[r2SCAN+U] UCaNa2O4 [P2/m]: magnetisation = 0.20 T
[DFT (r2SCAN)] FeZr5 [C2/m]: elastic constant (C44) = 31.3 GPa, elastic constant (C55) = 43.8 GPa, elastic constant (C66) = 40.7 GPa, elastic constant (C15) = 1.2 GPa, elastic constant (C25) = -7.4 GPa, elastic constant (C35) = 16.1 GPa
[DFT (r2SCAN)] non-crystalline 63.9SiO2–18.4La2O3–17.7Y2O3 (mol%) (remark: a learned potential made the glass): formation energy = -3.401 eV/atom
[DFT (r2SCAN)] Nb4SnBa6O18 [R-3m]: static dielectric constant = 31.2
[HSE06 + spin-orbit coupling] SnSr3Se4 [P4/mmm]: undoped conductivity over relaxation time (a, 600 K) = 0.0014 ×10¹⁸ per Ω m s, undoped conductivity over relaxation time (a, 900 K) = 0.048 ×10¹⁸ per Ω m s
[optB88-vdW] Mo2W2Se3Te5 [P3m1], (0001) in-plane biaxial strain of -3%: mean electron effective mass = 0.49 electron masses
[DFT (r2SCAN)] SnO2 [Pbcn]: energy above hull = 11 meV/atom, cohesive energy = 4.84 eV/atom, density = 6.95 g/cm³, formation energy with spin-orbit coupling = -1.850 eV/atom [experimental value: SnO2 (rutile, P42/mnm): cohesive energy = 330 kcal/mol, or 4.77 eV per atom; SnO2 (tetragonal, P42/mnm): density = 6.85 g/cm³ (298 K), formation enthalpy = -577.63 kJ/mol (298 K)]
[r2SCAN+rVV10] I-42m Cu2ZnGeS4(001) deposited on Cm AlGa3N4(010) [wurtzite (11-20)]: work of separation = 1.26 J/m², shortest distance across = 1.94 Å, interface dipole = -0.57 eV